First-principles data

1. GeTiO3 [Pm-3m]: r²SCAN unit cell volume 57.41 Å³, number of formula units Z 1
2. B<sub>3</sub>Hf<sub>2</sub> [Cmcm, no. 63]: r²SCAN volume of the unit cell (Z = 4) 221.6 Å³, volume per atom 11.08 Å³
3. Lu<sub>2</sub>Pd<sub>4</sub>SnZn [P4/mmm, no. 123]: GGA-PBE unit cell volume 146.3 Å³, number of formula units Z 1
4. copper indium diselenide (CuInSe<sub>2</sub>) [P3m1, no. 156]: DFT-LDA conventional cell volume 92.88 Å³, number of formula units Z 1
5. BeCdTe<sub>3</sub>Zn [Cc, no. 9]: r²SCAN unit-cell volume 682.0 Å³, number of atoms in the cell 24
6. F<sub>8</sub>Li<sub>2</sub>LuY [I-4, no. 82]: HSE cell volume (Z = 2) 283.2 Å³, volume per atom 11.80 Å³
7. germanium dioxide (GeO<sub>2</sub>) [Pnma, no. 62]: HSE unit cell volume 230.9 Å³, number of atoms in the cell 24
8. ClCs<sub>2</sub>F<sub>3</sub>Pd [Amm2, no. 38]: GGA-PBEsol unit cell volume (Z = 2) 359.0 Å³, volume per atom 25.64 Å³
9. LiO<sub>2</sub>Sb [C2/c, no. 15]: r2SCAN+rVV10 unit cell volume 240.8 Å³, number of atoms in the cell 16
10. BaPtRa [R3m, no. 160]: r2SCAN+rVV10 cell volume V (hexagonal axes) 411.7 Å³, number of atoms in the cell 9
11. As<sub>2</sub>GaIn [P3m1, no. 156]: GGA-PBEsol unit cell volume (4 atoms) 101.8 Å³
12. Au<sub>8</sub>CaPt<sub>4</sub> [I4/mmm, no. 139]: r²SCAN cell volume V (Z = 2) 478.4 Å³